First-principles data

Within r2SCAN, CoTaSi [Cmcm] is found to have an average DOS within approximately ±0.2 eV of the Fermi level of 0.540 states/eV per atom, a ħω_p (directional average) of 4.036 eV and a product of resistivity and electron mean free path, averaged over directions of 12.19 10⁻¹⁶ Ω m².

a Sn(100) coating on V-terminated cubic perovskite-structured SrVO3(001) was studied in r²SCAN+rVV10, where its separation work equals 0.78 J m-2, its min(W_sep, 2γ_metal) equals 0.78 J m-2, its Young–Dupré contact angle equals 72 degrees and its equilibrium interface separation deq equals 2.62 angstrom.

Within r2SCAN, IrNbGe [Pnma] is found to have a mean imaginary relative permittivity ε″ due to interband transitions in the 800–2500 nm range of 35.7, a mean absorption cross section per unit volume of a small sphere in water at wavelengths from 700 to 1350 nm of 3.18 μm² per μm³ and a mean absorption cross section per unit volume of a small sphere in water at wavelengths from 400 to 700 nm of 10.9 μm² per μm³.

Within r²SCAN+rVV10, TiBiAsO5 [P-1] is found to have a nearest-neighbour As–O distance of 1.77 angstrom, a nearest-neighbour Ti–O distance of 1.77 angstrom and a nearest-neighbour Bi–O distance of 2.18 angstrom.

Within SevenNet-0 (machine-learned potential), SnZrSr2O6 [Pm] is found to have a wavenumber of the lowest-lying optical phonon at the Brillouin zone centre (negative if imaginary) of 53.16 cm⁻¹.

Tl2PBi [I-42d] was studied in PET-OMAD-S (machine-learned potential), where its elastic stiffness coefficient c44 equals 19.18 GPa, its Poisson's ratio (Voigt–Reuss–Hill average) equals 0.344, its polycrystalline longitudinal sound velocity equals 2.622 km s⁻¹, its speed of sound (shear waves, polycrystal) equals 1.279 km s⁻¹ and its Debye temperature derived from elastic moduli equals 133.4 K.

Within r2SCAN, Nb4MnRh5 [P4/mmm] (remark: metallic, and in good metals electrons carry most of the heat) is found to have a bulk modulus divided by modulus of rigidity of 2.72, a longitudinal acoustic velocity of 5.64 km s⁻¹, a shear wave velocity of 2.80 km s⁻¹, a vm of 3.14 km s⁻¹, a θ_Debye of 377 K and a κL,min of 1.0 W/m·K.

Within r²SCAN+D3(BJ), the (10-10) surface of Sc2BiSe [R-3m] (5.7 Å film) is found to have an average DOS within approximately ±0.2 eV of the Fermi level of 0.586 states/eV per atom.

Within r2SCAN, Pt3PdLa2P4 [P-4m2] is found to have a reflectance at a wavelength of 450 nm of 43 %, a reflectance at a wavelength of 550 nm of 41 %, a reflectance at a wavelength of 633 nm of 45 % and a reflectance at a wavelength of 650 nm of 45 %.

Within r2SCAN, GaPbO3 [P-31m] (on the lattice of AlPbO3) is found to have a wavenumber of the lowest-lying optical phonon at the Brillouin zone centre (negative if imaginary) of 57.55 cm⁻¹.

Co2Rh3V3 [Immm] was studied in PET-OMat-S (machine-learned potential), where its atomic volume equals 12.9 Å^3/atom.

an orthorhombic Cu2ZnSiS4(010)/cubic BeSe(111)A heterostructure was studied in r²SCAN+rVV10 with HSE06 band edges, where its valence band discontinuity ΔEv (positive if higher in Cu2ZnSiS4) equals -0.331 eV and its conduction band discontinuity ΔEc (positive if higher in Cu2ZnSiS4) equals -0.966 eV.

The point defect V(Zn) in Zn3SeS2 [Cc] (position 4a, x/a = 0.02, y/b = 0.24, z/c = 0.5) was studied in r²SCAN with HSE06 band edges, where its no. of unpaired electrons for defect charge +2 equals 0.00, its no. of unpaired electrons for defect charge -1 equals 1 and its no. of unpaired electrons for defect charge -2 equals 0.00.

C6H18Cr2N12 [R-3] was studied in rVV10, where its magnetization M equals 0.16 μB per atom.

Within r2SCAN, GaSc2Si [P21/m] is found to have a ħω_p (intraband, unscreened) of 3.60 eV, a lowest bare plasma energy over all polarisations of 2.12 eV, a lowest plasmon excitation energy of 15.11 eV, an absorptance averaged over the solar spectrum in the opaque limit of 51 %, a VLT (10 nm film) of 29 % and a hyperbolic bandwidth of 0.00 eV.

Within r2SCAN, Ti2CBi [P63/mmc] is found to have a hyperbolic bandwidth of 0.00 eV and a mean ε2 over 800–2500 nm (interband only, no Drude term) of 31.

HfRh2Si [Cmcm] was studied in r2SCAN, where its ħω_p (intraband, unscreened) equals 3.80 eV, its lowest bare plasma energy over all polarisations equals 3.05 eV, its lowest plasmon excitation energy equals 20.35 eV, its absorptance averaged over the solar spectrum in the opaque limit equals 47 %, its VLT (10 nm film) equals 23 % and its hyperbolic bandwidth equals 0.00 eV.

Within r2SCAN, LiMoO6As [Pna21] is found to have an elastic modulus c44 of 54.0 GPa, an elastic modulus c55 of 55.6 GPa and an elastic modulus c66 of 54.2 GPa.

Within r2SCAN, In2Pt2Sr [I4/mmm] is found to have a hyperbolic bandwidth of 0.00 eV and a mean ε2 over 800–2500 nm (interband only, no Drude term) of 29.

LiCrF4 [I41md] was studied in HSE06, where its largest sphere-integrated Cr moment magnitude equals 2.39 Bohr magnetons.

Within r²SCAN+rVV10, HfBa2S4 [P21/m] is found to have a me* (DOS) of 0.72 m_0, an effective density of states in the conduction band at 300 K of 1.5e+19 per cm³, an energy separation between the two lowest conduction bands of 0.61 eV, an effective hole mass of 1.5 m_0, a density-of-states mass md* for holes of 2.6 m_0 and an effective density of states in the valence band at 300 K of 1e+20 per cm³.

Within r2SCAN, In5RuZr [P4/mmm] is found to have an enthalpy of formation of -0.26 eV per atom.

ScLa3Sr3Te8 [R-3m] was studied in r²SCAN+rVV10, where its g(EF) equals 0.38 per eV per atom.

rock-salt YN [Fm-3m] was studied in r2SCAN, where its orientationally averaged static dielectric constant ε(0) equals 64.0, its average polar optical phonon energy ħω_po equals 69 meV and its mean phonon frequency equals 37 meV.